DFT results

formula; space group; system; theory; result
GeSe0.25S0.75; Pnma; random-alloy phase; r2SCAN+rVV10; "mean nearest neighbour distances (Ge–S) 2.43 Å; mean nearest neighbour distances (Ge–Se) 2.55 Å"
ZrN0.767C0.233; Fm-3m; random-alloy phase; DFT-r2SCAN; "mean nearest neighbour distances (Zr–C) 2.30 Å; mean nearest neighbour distances (Zr–N) 2.31 Å"
CuGa0.9Sc0.1O2; R-3m; random-alloy phase; DFT-r2SCAN; "mean nearest neighbour distances (Sc–O) 2.09 Å; mean nearest neighbour distances (Ga–O) 1.99 Å"
Au0.254Pd0.746; Fm-3m; random-alloy phase; DFT-r2SCAN; "mean nearest neighbour distances (Pd–Pd) 2.79 Å; mean nearest neighbour distances (Pd–Au) 2.81 Å; mean nearest neighbour distances (Au–Au) 2.84 Å"
Al0.746Pd0.254; Fm-3m; random-alloy phase; DFT-r2SCAN; "mean nearest neighbour distances (Pd–Pd) 2.92 Å; mean nearest neighbour distances (Pd–Al) 2.72 Å; mean nearest neighbour distances (Al–Al) 2.81 Å"
Ti0.75V0.25O2; Pmma; random-alloy phase; r2SCAN+U; "mean nearest neighbour distances (V–O) 1.94 Å; mean nearest neighbour distances (Ti–O) 1.96 Å"
Ir0.25Mo0.75O2; P4_2/mnm; random-alloy phase; r2SCAN+U; "mean nearest neighbour distances (Mo–O) 2.03 Å; mean nearest neighbour distances (Ir–O) 2.01 Å"
Ag0.125Cd0.875S; P6_3mc; random-alloy phase; r2SCAN+rVV10; "mean nearest neighbour distances (Cd–S) 2.53 Å; mean nearest neighbour distances (Ag–S) 2.49 Å"
Mo0.143Hf0.857S2; P-3m1; random-alloy phase; r2SCAN+rVV10; "mean nearest neighbour distances (Hf–S) 2.54 Å; mean nearest neighbour distances (Mo–S) 2.48 Å"